Computed values

orthorhombic ordered In0.5Al0.5PS4 (P222, #16); r²SCAN+rVV10; electron mass (along b): 1.6 m_e; electron mass (along c): 9.7 m_e; electron mass (along a): 40 m_e